{"formula": "BeHg3Se4", "sg": "No. 121", "case": "mobile holes (h⁺)", "xc": "r2SCAN+SOC", "remark": "The undoped crystal's own electrons and holes change the coefficient by 10 μV/K or more up to 10¹⁹ per cm³ at 600 K and up to 10¹⁹ at 900 K, and the second set's often at heavier doping and lower temperature too. Those values, of which some even have their sign reversed, hang on the gap, and on giving electrons and holes the same relaxation time. r2SCAN usually makes a gap too narrow. HSE06 gives these bands a gap of 0.71 eV", "Seebeck coefficient at 600 K (doping 1e+18 per cm³) [μV/K]": -70, "Seebeck coefficient at 600 K (doping 1e+19 per cm³) [μV/K]": 366, "Seebeck coefficient at 600 K (doping 1e+20 per cm³) [μV/K]": 228, "Seebeck coefficient at 600 K (doping 1e+21 per cm³) [μV/K]": 103}
{"formula": "tetragonal LaVO4", "sg": "I41/amd", "case": "electrons", "xc": "HSE06+SOC", "Seebeck coefficient at 600 K (doping 1e+18 per cm³) [μV/K]": -600, "Seebeck coefficient at 600 K (doping 1e+19 per cm³) [μV/K]": -402, "Seebeck coefficient at 600 K (doping 1e+20 per cm³) [μV/K]": -212, "Seebeck coefficient at 600 K (doping 1e+21 per cm³) [μV/K]": -71}
{"formula": "ordered W0.5Mo0.5Se2", "sg": "No. 35", "case": "n-type conduction", "xc": "HSE06+SOC", "Seebeck coefficient at 600 K (doping 1e+18 per cm³) [μV/K]": -661, "Seebeck coefficient at 600 K (doping 1e+19 per cm³) [μV/K]": -463, "Seebeck coefficient at 600 K (doping 1e+20 per cm³) [μV/K]": -275, "Seebeck coefficient at 600 K (doping 1e+21 per cm³) [μV/K]": -126}
{"formula": "Al3CuP2Se2", "sg": "No. 115", "case": "mobile holes (h⁺)", "xc": "r2SCAN+SOC", "remark": "The undoped crystal's own electrons and holes change the coefficient by 10 μV/K or more up to 10¹⁸ per cm³ at 900 K, and the second set's often at heavier doping and lower temperature too. Those values hang on the gap, and on giving electrons and holes the same relaxation time. r2SCAN usually makes a gap too narrow. HSE06 gives these bands a gap of 1.87 eV", "Seebeck coefficient at 600 K (doping 1e+18 per cm³) [μV/K]": 752, "Seebeck coefficient at 600 K (doping 1e+19 per cm³) [μV/K]": 554, "Seebeck coefficient at 600 K (doping 1e+20 per cm³) [μV/K]": 357, "Seebeck coefficient at 600 K (doping 1e+21 per cm³) [μV/K]": 165}
{"formula": "Ba2GeO2S2", "sg": "No. 11", "case": "n-type conduction", "xc": "HSE06+SOC", "Seebeck coefficient at 600 K (doping 1e+18 per cm³) [μV/K]": -534, "Seebeck coefficient at 600 K (doping 1e+19 per cm³) [μV/K]": -338, "Seebeck coefficient at 600 K (doping 1e+20 per cm³) [μV/K]": -158, "Seebeck coefficient at 600 K (doping 1e+21 per cm³) [μV/K]": -62}
{"formula": "InYS3", "sg": "No. 11", "case": "mobile holes (h⁺)", "xc": "HSE06+SOC", "Seebeck coefficient at 600 K (doping 1e+18 per cm³) [μV/K]": 690, "Seebeck coefficient at 600 K (doping 1e+19 per cm³) [μV/K]": 492, "Seebeck coefficient at 600 K (doping 1e+20 per cm³) [μV/K]": 297, "Seebeck coefficient at 600 K (doping 1e+21 per cm³) [μV/K]": 125}
{"formula": "WRh2O6", "sg": "No. 136", "case": "mobile holes (h⁺)", "xc": "r2SCAN+SOC", "remark": "The undoped crystal's own electrons and holes change the coefficient by 10 μV/K or more up to 10²⁰ per cm³ at 300 K, up to 10²¹ at 600 K and up to 10²¹ at 900 K, and the second set's often at heavier doping and lower temperature too. Those values, of which some even have their sign reversed, hang on the gap, and on giving electrons and holes the same relaxation time. r2SCAN usually makes a gap too narrow. HSE06 gives these bands a gap of 1.21 eV", "Seebeck coefficient at 600 K (doping 1e+18 per cm³) [μV/K]": -38, "Seebeck coefficient at 600 K (doping 1e+19 per cm³) [μV/K]": -33, "Seebeck coefficient at 600 K (doping 1e+20 per cm³) [μV/K]": 18, "Seebeck coefficient at 600 K (doping 1e+21 per cm³) [μV/K]": 168}
{"formula": "triclinic rubidium niobate", "case": "n-type conduction", "xc": "r2SCAN+SOC", "remark": "The electrons are so heavy that they may hop rather than move in bands, which the calculation assumes", "Seebeck coefficient at 600 K (doping 1e+18 per cm³) [μV/K]": -760, "Seebeck coefficient at 600 K (doping 1e+19 per cm³) [μV/K]": -562, "Seebeck coefficient at 600 K (doping 1e+20 per cm³) [μV/K]": -364, "Seebeck coefficient at 600 K (doping 1e+21 per cm³) [μV/K]": -171}